Simulation summary

PBEsol predicts that Si: silicon with 2 C added and 4 Si removed, in charge state −2, structure aeb0fd has an energy relative to the starting structure of -1.98 eV.